Simulation summary

Q: What does the study of adsorption in HSE06+D4 (starting from r2SCAN's structures) give for orthorhombic LiZr2N3(0 0 1) (Cmcm) (remark: at this coverage)?
A: The adsorption energy of hydrogen from HSE06 with the D4 dispersion correction is -0.25 eV.

Q: What does the study of adsorption in HSE06+D4 (starting from r2SCAN's structures) give for the (0001) surface of Zr2N2Po (P63/mmc)?
A: The adsorption energy of hydrogen from HSE06 with the D4 dispersion correction is -0.64 eV.

Q: What does the study of adsorption in HSE06+D4 (starting from r2SCAN's structures) give for monoclinic Rh4GeAs3(0 1 1) (Pm) (remark: on one of two sides that nearly tie)?
A: The adsorption energy of hydrogen from HSE06 with the D4 dispersion correction is -0.18 eV, the ΔE_ads(CO) at the HSE06-D4 level is -1.47 eV and the difference in adsorption energies (H minus CO) at the HSE06-D4 level is 1.29 eV.

Task: estimate the the study of adsorption in HSE06+D4 (starting from r2SCAN's structures) result for monoclinic Ta2NiAs(1 0 0) (P2_1/m).
Answer: adsorption energy of hydrogen from HSE06 with the D4 dispersion correction -0.93 eV